First-principles data

1. Mg1 Pd1 Sc1 Zn1 [#216]: r²SCAN bare intraband plasma frequency ħω_p 5.89 eV, first (lowest) plasmon energy 12.49 eV, negative of the ratio of the real to the imaginary part of the permittivity at 633 nm 1.0, α_s (opaque sample) 32 %, visible light transmittance of a 10 nm film 50 %, average interband ε₂ between 800 and 2500 nm 32
2. Li1 Pa1 Pt6 [#123]: r²SCAN bare intraband plasma frequency ħω_p 4.30 eV, minimum unscreened plasma energy over polarizations 3.93 eV, first (lowest) plasmon energy 23.66 eV, α_s (opaque sample) 43 %, visible light transmittance of a 10 nm film 15 %, energy width ΔE of the hyperbolic window 0.00 eV
3. Hf2Pt4Zn3 [C2/m]: r²SCAN bare intraband plasma frequency ħω_p 4.09 eV, minimum unscreened plasma energy over polarizations 2.83 eV, first (lowest) plasmon energy 15.09 eV, α_s (opaque sample) 44 %, visible light transmittance of a 10 nm film 22 %, energy width ΔE of the hyperbolic window 0.00 eV
4. Ca1 In4 Pd1 [#51]: r²SCAN bare intraband plasma frequency ħω_p 4.49 eV, minimum unscreened plasma energy over polarizations 4.06 eV, first (lowest) plasmon energy 11.95 eV, negative of the ratio of the real to the imaginary part of the permittivity at 633 nm 0.66, α_s (opaque sample) 31 %, visible light transmittance of a 10 nm film 17 %
5. Ca2Pd4InGe3 [P-4m2]: r²SCAN bare intraband plasma frequency ħω_p 4.88 eV, minimum unscreened plasma energy over polarizations 3.48 eV, first (lowest) plasmon energy 12.76 eV, negative of the ratio of the real to the imaginary part of the permittivity at 633 nm 0.99, α_s (opaque sample) 31 %, visible light transmittance of a 10 nm film 40 %
6. Al1 Ca1 Ge1 [#194]: r²SCAN bare intraband plasma frequency ħω_p 2.39 eV, minimum unscreened plasma energy over polarizations 2.04 eV, first (lowest) plasmon energy 13.98 eV, onset of interband transitions 0.49 eV, α_s (opaque sample) 53 %, visible light transmittance of a 10 nm film 26 %
7. Nb3Mo4 [R-3]: r²SCAN bare intraband plasma frequency ħω_p 7.82 eV, first (lowest) plasmon energy 11.06 eV, negative of the ratio of the real to the imaginary part of the permittivity at 633 nm 0.14, α_s (opaque sample) 32 %, visible light transmittance of a 10 nm film 18 %, energy width ΔE of the hyperbolic window 0.00 eV
8. TiNb3In [C2/m]: r²SCAN bare intraband plasma frequency ħω_p 2.99 eV, minimum unscreened plasma energy over polarizations 2.78 eV, first (lowest) plasmon energy 18.32 eV, negative of the ratio of the real to the imaginary part of the permittivity at 633 nm 0.04, α_s (opaque sample) 38 %, visible light transmittance of a 10 nm film 18 %
9. Fe1 Y1 [#166]: r²SCAN+rVV10 bare intraband plasma frequency ħω_p 3.30 eV, minimum unscreened plasma energy over polarizations 2.65 eV, first (lowest) plasmon energy 12.65 eV, α_s (opaque sample) 48 %, visible light transmittance of a 10 nm film 25 %, energy width ΔE of the hyperbolic window 0.00 eV
10. Al4 Ho1 Ni1 [#63]: r²SCAN bare intraband plasma frequency ħω_p 4.40 eV, minimum unscreened plasma energy over polarizations 2.91 eV, first (lowest) plasmon energy 15.90 eV, α_s (opaque sample) 39 %, visible light transmittance of a 10 nm film 18 %, energy width ΔE of the hyperbolic window 0.00 eV
11. Ba2 Ga2 Zn1 [#71]: r²SCAN bare intraband plasma frequency ħω_p 2.99 eV, minimum unscreened plasma energy over polarizations 1.03 eV, first (lowest) plasmon energy 9.34 eV, α_s (opaque sample) 52 %, visible light transmittance of a 10 nm film 34 %, energy width ΔE of the hyperbolic window 0.35 eV
12. LiRuPdSi [F-43m]: r²SCAN bare intraband plasma frequency ħω_p 6.14 eV, first (lowest) plasmon energy 19.70 eV, negative of the ratio of the real to the imaginary part of the permittivity at 633 nm 0.20, α_s (opaque sample) 41 %, visible light transmittance of a 10 nm film 29 %, average interband ε₂ between 800 and 2500 nm 17
13. Cu2 Ga1 Pd6 [#69]: r²SCAN bare intraband plasma frequency ħω_p 5.85 eV, minimum unscreened plasma energy over polarizations 5.66 eV, negative of the ratio of the real to the imaginary part of the permittivity at 633 nm 0.55, α_s (opaque sample) 34 %, visible light transmittance of a 10 nm film 29 %, energy width ΔE of the hyperbolic window 0.00 eV
14. B3 Mo2 Ni1 W1 [#63]: r²SCAN bare intraband plasma frequency ħω_p 3.96 eV, minimum unscreened plasma energy over polarizations 3.60 eV, α_s (opaque sample) 41 %, visible light transmittance of a 10 nm film 17 %, energy width ΔE of the hyperbolic window 0.00 eV, average interband ε₂ between 800 and 2500 nm 46
15. Au1 La1 [#63]: r²SCAN bare intraband plasma frequency ħω_p 4.14 eV, minimum unscreened plasma energy over polarizations 3.97 eV, first (lowest) plasmon energy 11.88 eV, negative of the ratio of the real to the imaginary part of the permittivity at 633 nm 0.75, α_s (opaque sample) 38 %, visible light transmittance of a 10 nm film 41 %
16. Rh2Au2Zn3 [R-3m]: r²SCAN bare intraband plasma frequency ħω_p 5.30 eV, minimum unscreened plasma energy over polarizations 5.20 eV, negative of the ratio of the real to the imaginary part of the permittivity at 633 nm 0.24, α_s (opaque sample) 39 %, visible light transmittance of a 10 nm film 23 %, energy width ΔE of the hyperbolic window 0.00 eV
17. Cu5 La2 Rh5 [#47]: r²SCAN bare intraband plasma frequency ħω_p 3.36 eV, minimum unscreened plasma energy over polarizations 2.27 eV, first (lowest) plasmon energy 8.82 eV, negative of the ratio of the real to the imaginary part of the permittivity at 633 nm 0.35, α_s (opaque sample) 36 %, visible light transmittance of a 10 nm film 21 %
18. Bi4 Pd1 Rh1 Sr2 [#38]: r²SCAN+rVV10 bare intraband plasma frequency ħω_p 3.08 eV, minimum unscreened plasma energy over polarizations 1.89 eV, first (lowest) plasmon energy 11.92 eV, negative of the ratio of the real to the imaginary part of the permittivity at 633 nm 0.18, α_s (opaque sample) 44 %, visible light transmittance of a 10 nm film 36 %
19. Ni1 Pr1 Si2 [#63]: r²SCAN bare intraband plasma frequency ħω_p 4.60 eV, minimum unscreened plasma energy over polarizations 3.58 eV, first (lowest) plasmon energy 15.97 eV, α_s (opaque sample) 47 %, visible light transmittance of a 10 nm film 27 %, energy width ΔE of the hyperbolic window 0.00 eV
20. Ba1 Ge5 [#74]: r²SCAN bare intraband plasma frequency ħω_p 4.94 eV, minimum unscreened plasma energy over polarizations 1.83 eV, first (lowest) plasmon energy 12.92 eV, α_s (opaque sample) 41 %, visible light transmittance of a 10 nm film 18 %, energy width ΔE of the hyperbolic window 0.79 eV
21. Ca1 Ni2 Zn9 [#141]: r²SCAN bare intraband plasma frequency ħω_p 3.81 eV, minimum unscreened plasma energy over polarizations 3.64 eV, first (lowest) plasmon energy 12.18 eV, negative of the ratio of the real to the imaginary part of the permittivity at 633 nm 0.46, α_s (opaque sample) 30 %, visible light transmittance of a 10 nm film 21 %
22. Mg3Zn2In [Cmmm]: r²SCAN bare intraband plasma frequency ħω_p 8.91 eV, minimum unscreened plasma energy over polarizations 8.75 eV, first (lowest) plasmon energy 11.67 eV, negative of the ratio of the real to the imaginary part of the permittivity at 633 nm 1.5, α_s (opaque sample) 14 %, visible light transmittance of a 10 nm film 19 %
23. Ir1 Mo1 Ta6 [#139]: r²SCAN bare intraband plasma frequency ħω_p 5.86 eV, minimum unscreened plasma energy over polarizations 4.69 eV, first (lowest) plasmon energy 23.20 eV, negative of the ratio of the real to the imaginary part of the permittivity at 633 nm 0.04, α_s (opaque sample) 38 %, visible light transmittance of a 10 nm film 19 %
24. Au3 Pd4 Sn2 [#12]: r²SCAN bare intraband plasma frequency ħω_p 6.09 eV, minimum unscreened plasma energy over polarizations 4.81 eV, negative of the ratio of the real to the imaginary part of the permittivity at 633 nm 0.58, α_s (opaque sample) 34 %, visible light transmittance of a 10 nm film 37 %, energy width ΔE of the hyperbolic window 0.00 eV
25. Sb1 Ta3 [#123]: r²SCAN bare intraband plasma frequency ħω_p 4.31 eV, minimum unscreened plasma energy over polarizations 4.25 eV, first (lowest) plasmon energy 20.56 eV, α_s (opaque sample) 42 %, visible light transmittance of a 10 nm film 19 %, energy width ΔE of the hyperbolic window 0.00 eV
26. Ag2 Au5 In1 Zn2 [#127]: r²SCAN bare intraband plasma frequency ħω_p 6.47 eV, minimum unscreened plasma energy over polarizations 5.96 eV, negative of the ratio of the real to the imaginary part of the permittivity at 633 nm 1.5, α_s (opaque sample) 20 %, visible light transmittance of a 10 nm film 28 %, energy width ΔE of the hyperbolic window 0.00 eV
27. Al3 Ca3 Pt1 [#12]: r²SCAN bare intraband plasma frequency ħω_p 3.56 eV, minimum unscreened plasma energy over polarizations 2.19 eV, first (lowest) plasmon energy 11.97 eV, negative of the ratio of the real to the imaginary part of the permittivity at 633 nm 0.64, α_s (opaque sample) 36 %, visible light transmittance of a 10 nm film 36 %
28. Eu2 Li6 P5 [#139]: r²SCAN bare intraband plasma frequency ħω_p 1.48 eV, minimum unscreened plasma energy over polarizations 1.06 eV, first (lowest) plasmon energy 15.25 eV, α_s (opaque sample) 72 %, visible light transmittance of a 10 nm film 58 %, energy width ΔE of the hyperbolic window 0.00 eV
29. Cr1 Ta4 [#87]: r²SCAN bare intraband plasma frequency ħω_p 5.38 eV, minimum unscreened plasma energy over polarizations 4.61 eV, first (lowest) plasmon energy 21.92 eV, α_s (opaque sample) 37 %, visible light transmittance of a 10 nm film 23 %, energy width ΔE of the hyperbolic window 0.00 eV
30. In2 Ni3 Te2 [#166]: r²SCAN bare intraband plasma frequency ħω_p 3.41 eV, minimum unscreened plasma energy over polarizations 2.89 eV, first (lowest) plasmon energy 14.78 eV, α_s (opaque sample) 47 %, visible light transmittance of a 10 nm film 24 %, energy width ΔE of the hyperbolic window 0.00 eV
31. ordered MoAs1.5P0.5 [#8]: r²SCAN bare intraband plasma frequency ħω_p 2.60 eV, minimum unscreened plasma energy over polarizations 1.81 eV, first (lowest) plasmon energy 22.27 eV, α_s (opaque sample) 53 %, visible light transmittance of a 10 nm film 24 %, energy width ΔE of the hyperbolic window 0.00 eV
32. In3 La1 [#194]: r²SCAN bare intraband plasma frequency ħω_p 4.00 eV, minimum unscreened plasma energy over polarizations 3.72 eV, first (lowest) plasmon energy 11.71 eV, negative of the ratio of the real to the imaginary part of the permittivity at 633 nm 0.79, α_s (opaque sample) 29 %, visible light transmittance of a 10 nm film 21 %